{"compound": "Fe₅Si", "space_group": "No. 189", "method": "r2SCAN", "remark": "another spin order may be lower", "total magnetic moment [μB/formula unit]": 12.81}
{"compound": "Ti₃Sr₂Ba₂GeO₁₂", "space_group": "No. 224", "method": "PBEsol", "total spin moment per formula unit [μB]": 0.00}
{"compound": "CoGd₃", "space_group": "No. 62", "method": "r2SCAN", "remark": "the magnetic order is undecided", "magnetic moment [μB/formula unit]": 0.00}
{"compound": "InMnCsCl₄", "space_group": "No. 11", "method": "r²SCAN+U+rVV10", "magnetic moment per formula unit [μB]": 0.00}
{"compound": "HfFe₂SrO₆", "space_group": "No. 187", "method": "LDA", "remark": "another spin order may be lower", "magnetic moment per formula unit [μB]": 9.77}
{"compound": "TlAlF4·H2O", "space_group": "P-1", "method": "r2SCAN", "magnetic moment [μB/formula unit]": 0.00}
{"compound": "Ta₁₂Gd₃LaO₃₆", "space_group": "No. 8", "method": "r2SCAN", "remark": "the magnetic order is undecided", "total magnetic moment [μB/formula unit]": 7.00}
{"compound": "Pd₃Sc", "space_group": "No. 194", "method": "r2SCAN", "total spin moment [μB/formula unit]": 0.00}
{"compound": "Cd₃Na", "space_group": "No. 221", "method": "PBE", "net magnetic moment [μB per formula unit]": 0.00}
{"compound": "Ni₁₁O₁₂", "space_group": "No. 5", "method": "r²SCAN+U", "magnetic moment [μB per formula unit]": 4.00}
{"compound": "Bi₂MgSc", "space_group": "No. 164", "method": "r²SCAN+rVV10", "magnetic moment per formula unit [μB]": 0.00}
{"compound": "Cs₂TaO₂ClF₄", "space_group": "No. 36", "method": "r²SCAN+rVV10", "total magnetic moment [μB/formula unit]": 0.00}
{"compound": "GaCdAsS", "space_group": "No. 160", "method": "HSE06", "total spin moment [μB/formula unit]": 0.00}
{"compound": "TbKTe₄", "space_group": "No. 125", "method": "PBE", "remark": "4f moments left out", "total spin moment per formula unit [μB]": 0.00}
{"compound": "HgFeO", "space_group": "No. 12", "method": "HSE06", "remark": "another spin order may be lower", "total magnetization per formula unit [μ_B]": 3.78}
{"compound": "Mn2OSe", "space_group": "I-42d", "method": "TPSSh", "remark": "not the ground state", "net magnetic moment [μB/formula unit]": 10.0}
{"compound": "Pt₂Ce", "space_group": "No. 227", "method": "rVV10", "magnetic moment [μB per formula unit]": 0.00}
{"compound": "Co₁₃Mn₈Sb₈", "space_group": "No. 119", "method": "r2SCAN", "total spin moment per formula unit [μB]": 39.93}
{"compound": "In₂BaSe₂", "space_group": "No. 166", "method": "r²SCAN+rVV10", "magnetic moment [μB per formula unit]": 0.00}
{"compound": "VBiCoO₅", "space_group": "No. 2", "method": "PBE+U", "remark": "other calculations of this phase find no net moment", "total magnetic moment per formula unit [μB]": 3.00}
{"compound": "ScYN₂", "space_group": "No. 33", "method": "r2SCAN", "magnetic moment [μB per formula unit]": 0.00}
{"compound": "Nowotny–Juza ZnLiAs", "method": "r2SCAN", "magnetic moment [μB per formula unit]": 0.00}
{"compound": "W₂Bi₃AsO₁₂", "space_group": "No. 1", "method": "r2SCAN", "total spin moment [μB per formula unit]": 0.00}
{"compound": "PtCo₂Fe", "space_group": "No. 10", "method": "PBEsol", "remark": "another spin order may be lower", "total spin moment [μB per formula unit]": 6.42}